Computed values

r²SCAN gives Mg7CdO8 [Pmmm] a D_calc of 4.340 g/cm^3, a mean nearest-neighbour (NN) spacing of 2.081 Å, an a of 3.019 Å, a unit-cell edge length b of 6.072 Å, a unit-cell parameter c of 8.570 Å and an average Cd-site bond length (6 nearest neighbors) of 2.257 Å.
r²SCAN predicts that Ta12CrAl5C6 [P-62m] has a D_calc of 11.72 g/cm^3, a decomposition energy ΔEd (compound minus competing phases) of 60 meV/atom, a cohesive energy of 7.31 eV/atom and a D(EF) of 0.39 per eV per atom.
r²SCAN predicts that CoNi3Si8 [C2/m] has a D_calc of 4.99 g/cm^3, a cohesive energy of 5.07 eV/atom and a D(EF) of 0.111 per eV per atom.
GGA-PBEsol gives Ta2Mn3Au [P63/mmc] a D_calc of 14.61 g/cm^3, a mean nearest-neighbour (NN) spacing of 2.461 Å, an a of 4.809 Å, a unit-cell parameter c of 8.217 Å and an average Ta-site bond length (16 nearest neighbors) of 2.887 Å.
r2SCAN+U+rVV10 gives Zn2WO4 [C2/c] a D_calc of 6.82 g/cm^3 and a decomposition energy ΔEd (compound minus competing phases) of 141 meV/atom.
r2SCAN+rVV10 predicts that melt-quenched amorphous 71Al2O3·29B2O3 (remark: a learned potential made the glass) has a material density of 2.92 g/cm^3.
r2SCAN+rVV10 predicts that amorphous Si59Al33Li8 oxide (remark: a learned potential made the glass; the cells have voids) has a material density of 2.45 g/cm^3.
r2SCAN+rVV10 gives melt-quenched amorphous 75.1SiO2·10.5Al2O3·14.4ZrO2 (remark: a learned potential made the glass; the cells have voids) a material density of 2.69 g/cm^3.
optB86b-vdW gives SnSi2As3 [C2/m] a D_calc of 4.50 g/cm^3 and a decomposition energy ΔEd (compound minus competing phases) of 63 meV/atom.
r²SCAN predicts that Sr3LaAl3TaO12 [Cmmm] has a D_calc of 6.22 g/cm^3.
r2SCAN+rVV10 gives TeO2 [P42/mnm] a D_calc of 6.15 g/cm^3, a decomposition energy ΔEd (compound minus competing phases) of 332 meV/atom and a cohesive energy of 3.52 eV/atom. As measured, TeO2 (P41212) has a density of 5.9 g/cm³ and a cohesive energy of 3.57 eV per atom (heats of formation).
r²SCAN gives InMoS2 [R3m] a D_calc of 5.60 g/cm^3, a cohesive energy of 4.14 eV/atom and a D(EF) of 0.45 per eV per atom.
r²SCAN predicts that Os4Ir2B5 [P63/mmc] has a D_calc of 16.82 g/cm^3, a decomposition energy ΔEd (compound minus competing phases) of 34 meV/atom, a cohesive energy of 7.28 eV/atom and a D(EF) of 0.41 per eV per atom.
r²SCAN gives amorphous Fe74B21Ta5 (remark: a learned potential made the glass) a material density of 8.122 g/cm^3 and a per-atom formation energy of 0.013 eV/atom.
r2SCAN+rVV10 gives PbSnS2 [P21/m] a D_calc of 6.39 g/cm^3, a decomposition energy ΔEd (compound minus competing phases) of 15 meV/atom and a cohesive energy of 3.76 eV/atom. Measurements on PbSnS2 (teallite, Pnma) find a density of 6.4 g/cm³.
r2SCAN+rVV10 predicts that melt-quenched amorphous Ge41Sb7Se28S24 (remark: a learned potential made the glass) has a material density of 4.28 g/cm^3.
r2SCAN+rVV10 gives Pr5Ru2O12 [C2/m] a D_calc of 6.51 g/cm^3 and a decomposition energy ΔEd (compound minus competing phases) of -25 meV/atom.
r²SCAN predicts that La7Al4B36 [I4/mmm] has a D_calc of 4.58 g/cm^3, a decomposition energy ΔEd (compound minus competing phases) of 19 meV/atom, a cohesive energy of 6.22 eV/atom and a D(EF) of 0.17 per eV per atom.
r²SCAN predicts that CuSc3O6 [Ia-3] has a D_calc of 4.28 g/cm^3, a decomposition energy ΔEd (compound minus competing phases) of 76 meV/atom and a cohesive energy of 6.28 eV/atom.
r²SCAN predicts that LaRhSn [P-62m] has a D_calc of 8.66 g/cm^3, a decomposition energy ΔEd (compound minus competing phases) of -58 meV/atom, a cohesive energy of 5.13 eV/atom and a D(EF) of 0.82 per eV per atom.
r²SCAN predicts that Ti2Ru2Rh2Al3 [I4/mmm] has a D_calc of 7.66 g/cm^3, a decomposition energy ΔEd (compound minus competing phases) of 102 meV/atom, a cohesive energy of 5.74 eV/atom and a D(EF) of 0.34 per eV per atom.
r²SCAN predicts that Lu6Zn23 [Fm-3m] has a D_calc of 8.93 g/cm^3, a decomposition energy ΔEd (compound minus competing phases) of 9 meV/atom, a cohesive energy of 2.39 eV/atom and a D(EF) of 0.28 per eV per atom.
r²SCAN gives In6WO12 [R-3] a D_calc of 7.55 g/cm^3, a decomposition energy ΔEd (compound minus competing phases) of 7 meV/atom and a cohesive energy of 4.89 eV/atom.
GGA-PBEsol predicts that Na4BrCl3 [Amm2] has a D_calc of 1.802 g/cm^3, a mean nearest-neighbour (NN) spacing of 2.687 Å, an a of 4.553 Å, a unit-cell edge length b of 10.49 Å, a unit-cell parameter c of 10.74 Å and an average Na-site bond length (4 nearest neighbors) of 2.716 Å.